Computed values

At the r2SCAN+rVV10 level, BiIn2Se4 [Imma] shows a shear modulus of 9.0 GPa, a Young's modulus of 25.6 GPa, a Poisson ratio of 0.42, a density of 6.14 g/cm³, a hydrostatic bulk modulus of 53.2 GPa and a universal anisotropy index of 0.41.
According to r2SCAN, LaMgPd2Al [I-4m2] has a shear modulus of 19.1 GPa, a Young's modulus of 53.5 GPa, a Poisson ratio of 0.40, a density of 6.51 g/cm³, a hydrostatic bulk modulus of 87.9 GPa and a universal anisotropy index of 0.11.
According to r2SCAN, tetragonal lithium indium oxide has a shear modulus of 61 GPa and a Young's modulus of 155 GPa.
At the r2SCAN level, B2 PrZn shows a shear modulus of 28.8 GPa, a Young's modulus of 73.6 GPa, a Poisson ratio of 0.28, a density of 6.76 g/cm³, a hydrostatic bulk modulus of 54.6 GPa and a universal anisotropy index of 0.53.
According to r2SCAN, NiPt5 [C2/m] has a shear modulus of 83.2 GPa, a Young's modulus of 224 GPa, a Poisson ratio of 0.35, a density of 19.4 g/cm³, a hydrostatic bulk modulus of 246 GPa and a universal anisotropy index of 0.36.
According to r2SCAN, Rb3Hg4F12 [Im-3] has a shear modulus of 17.1 GPa, a Young's modulus of 46.6 GPa, a Poisson ratio of 0.36, a density of 5.99 g/cm³, a hydrostatic bulk modulus of 57.6 GPa and a universal anisotropy index of 0.41.
At the r2SCAN level, Ba3Ca2Ge2N6 [C2/c] shows a shear modulus of 30.9 GPa, a Young's modulus of 81.5 GPa, a Poisson ratio of 0.32, a density of 5.07 g/cm³, a hydrostatic bulk modulus of 72.8 GPa and a universal anisotropy index of 0.67.
According to PBEsol, Ca4PtSn3 [P4/mmm] has a shear modulus of 29 GPa and a Young's modulus of 72 GPa.
At the r2SCAN level, Ba3Al2SnSi [Imm2] shows a shear modulus of 22.6 GPa, a Young's modulus of 55.8 GPa, a Poisson ratio of 0.24, a density of 4.29 g/cm³, a hydrostatic bulk modulus of 35.0 GPa and a universal anisotropy index of 0.45.
At the r2SCAN+rVV10 level, Ba2InAlTe5 [Cmc21] shows a shear modulus of 16.5 GPa, a Young's modulus of 42.4 GPa, a Poisson ratio of 0.28, a density of 5.53 g/cm³, a hydrostatic bulk modulus of 31.7 GPa and a universal anisotropy index of 0.43.
According to r2SCAN, TiCoP [P21/m] has a shear modulus of 135 GPa, a Young's modulus of 338 GPa, a Poisson ratio of 0.25, a density of 6.35 g/cm³, a hydrostatic bulk modulus of 224 GPa and a universal anisotropy index of 0.05.
At the r2SCAN level, Mg2FeRuGe2 [Ibam] shows a shear modulus of 49.7 GPa, a Young's modulus of 127 GPa, a Poisson ratio of 0.28, a density of 5.82 g/cm³, a hydrostatic bulk modulus of 95.8 GPa and a universal anisotropy index of 0.23.
At the r2SCAN level, Ba3Nb2O7 [I4/mmm] shows a shear modulus of 70 GPa and a Young's modulus of 180 GPa.
According to r2SCAN+U+rVV10, Li7W5O16 [P1] has a shear modulus of 57 GPa and a Young's modulus of 143 GPa.
At the r2SCAN level, W6Mn7 [R-3m] shows a shear modulus of 129 GPa, a Young's modulus of 314 GPa, a Poisson ratio of 0.22, a density of 13.8 g/cm³, a hydrostatic bulk modulus of 185 GPa and a universal anisotropy index of 0.09.
According to r2SCAN, YZrNi2 [P21/m] has a shear modulus of 30.1 GPa, a Young's modulus of 82.5 GPa, a Poisson ratio of 0.37, a density of 6.78 g/cm³, a hydrostatic bulk modulus of 106 GPa and a universal anisotropy index of 0.49.
According to r2SCAN+rVV10, Cs3As6P [P41] has a shear modulus of 5 GPa and a Young's modulus of 14 GPa.
According to r2SCAN, WMoCr2C4 [R-3m] has a shear modulus of 155 GPa and a Young's modulus of 397 GPa.
According to r2SCAN+rVV10, KNaAl2Si2Te2Se6 [P1] has a shear modulus of 11 GPa and a Young's modulus of 28 GPa.
At the r2SCAN+U level, Sr2MnTiO6 [Fm-3m] shows a shear modulus of 126 GPa, a Young's modulus of 309 GPa, a Poisson ratio of 0.23, a density of 5.44 g/cm³, a hydrostatic bulk modulus of 189 GPa and a universal anisotropy index of 0.01.
According to r2SCAN+rVV10, BaRuGe [P4/nmm] has a shear modulus of 21.1 GPa, a Young's modulus of 52.0 GPa, a Poisson ratio of 0.23, a density of 6.82 g/cm³, a hydrostatic bulk modulus of 16.9 GPa and a universal anisotropy index of 8.3.
At the r2SCAN level, Mn3Pd12Bi [P4/mmm] shows a shear modulus of 52.8 GPa, a Young's modulus of 142 GPa, a Poisson ratio of 0.35, a density of 11.1 g/cm³, a hydrostatic bulk modulus of 157 GPa and a universal anisotropy index of 0.79.
According to r2SCAN+rVV10, LaSb (lanthanum antimonide) [P4/mmm] has a shear modulus of 14.9 GPa, a Young's modulus of 41.4 GPa, a Poisson ratio of 0.39, a density of 7.22 g/cm³, a hydrostatic bulk modulus of 62.6 GPa and a universal anisotropy index of 28. In the lab, LaSb (Fm-3m) shows a bulk modulus of 71.5 GPa.
According to r2SCAN+U, CaMnTeO6 [P312] has a shear modulus of 61.0 GPa, a Young's modulus of 156 GPa, a Poisson ratio of 0.28, a density of 4.74 g/cm³, a hydrostatic bulk modulus of 106 GPa and a universal anisotropy index of 0.85.